Calculations on Ca2HgPb [Fm-3m, cubic] with TPSS yield a unit-cell volume of 459.2 Å³ and a number of formula units Z of 4.